First-principles data

r2SCAN+rVV10 gives monoclinic Ba$_8$PdZn$_2$ (No. 12) a magnetic moment of 0.03 μB per formula unit. r2SCAN+rVV10 gives monoclinic Rb$_2$U$_3$Po$_6$ (No. 12) a total spin moment of 8.00 μB per formula unit. r2SCANh predicts that monoclinic MnIn$_{15}$Sb$_8$P$_8$ (No. 5) has a net magnetic moment of 4.00 μB per formula unit. DFT (r2SCAN) predicts that DyIn3O6 (Ibca) (remark: 4f moments left out) has a magnetic moment of 0.00 μB/formula unit. DFT (LDA) predicts that monoclinic MnSnS$_4$ (No. 10) (remark: other calculations of this phase find no net moment) has a magnetic moment of 2.81 μB/formula unit. PBEsol+SOC gives Ru2Ir9Co (P4/mmm) (remark: doubtful; other calculations of this phase find no net moment) a net magnetic moment of 0.65 μB/formula unit. DFT (r2SCAN) predicts that Pr2PtO4 (Cmce) (remark: 4f moments left out) has a total spin moment per formula unit of 0.00 μB. r2SCAN+U predicts that Ba2Mn2F11 (P32) (remark: the magnetic order is undecided) has a total spin moment per formula unit of 7.00 μB.